Simulation summary

HISS predicts that a (100) slab of NiAg2Sr2O2Se2 in I4/mmm, no. 139 (5.9 Å film) (remark: doubtful: it includes the strain energy of another functional's geometry) has a surface energy of 1.03 J/m².
r2SCAN gives Au5Pd6Ta in Cmmm, no. 65 a plasma frequency of 4.22 eV, a rms Fermi velocity of 6.29 ×10⁵ m/s, a resistivity times mean free path of 18.7 ×10⁻¹⁶ Ω m², a lowest plasma frequency of 3.88 eV, a highest plasma frequency of 4.81 eV and a resistivity times mean free path along best axis of 15.1 ×10⁻¹⁶ Ω m².
r2SCAN predicts that RuPaP in P-6m2, no. 187 has a permittivity at 633 nm (ε1) of 12 and a permittivity at 633 nm (ε2) of 29.
PBEsol+D3 gives a (100) slab of HgCd2SSe2 in I-4m2, no. 119 (6.4 Å film) a surface ionization energy of 5.51 eV.
r2SCAN gives PtCaSi3 in I4mm, no. 107 a magnetic moment of 0.00 μB per atom.
r2SCAN predicts that LaIr2 on CdTe(001) has an interface energy of 0.03 J/m².
r2SCAN with HSE06 band edges gives a Cu-site vacancy (VCu) in AlMg2CuSe4 in I-42m, no. 121 (in the growth that favours it most) (remark: further charges may be stable) a formation energy with Fermi level at valence band top (charge 0) of 0.83 eV and a formation energy with Fermi level at valence band top (charge -1) of 1.32 eV.
r2SCAN gives Ca2Al2O5 (dicalcium aluminate) in Fmmm, no. 69 a strongest infrared line of 474 cm-1, a strongest infrared line's intensity of 1042 km/mol, a total infrared intensity of 6400 km/mol and a highest polar longitudinal frequency of 905 cm-1.